Calculated properties

Task: estimate the DFT (r2SCAN) result for Ta3CoAl2C in Fd-3m, #227.
Answer: volume of the unit cell (112 atoms) 1536 Å³ and volume per atom 13.71 Å³

Task: estimate the rVV10 result for Ga7AlS8 in P3m1, #156.
Answer: unit cell volume 357.8 Å³ and number of formula units Z 1

Task: estimate the DFT (r2SCAN) result for Li2CdSiS3Te in Cm, #8.
Answer: volume of the unit cell (16 atoms) 363.1 Å³

Task: estimate the DFT (r2SCAN) result for YNi2P2 in I4/mmm.
Answer: volume of the unit cell (10 atoms) 139.2 Å³ and volume per atom 13.92 Å³

Task: estimate the DFT (r2SCAN) result for YSc2Se in Cmcm, #63.
Answer: unit cell volume (16 atoms) 370.4 Å³

Task: estimate the DFT (PBE) result for CsNbCl6 in P6322, #182.
Answer: volume of the unit cell 763.2 Å³ and number of atoms in the cell 16

Q: What does optPBE-vdW give for Cd2SnSe3 in P-3m1?
A: The unit cell volume is 152.7 Å³ and the number of formula units Z is 1.

Task: estimate the SevenNet-l3i5 (machine-learned potential) result for Cs2PbGe2Te4 in C2/m, #12.
Answer: unit cell volume (Z = 2) 694.1 Å³ and volume per atom 38.56 Å³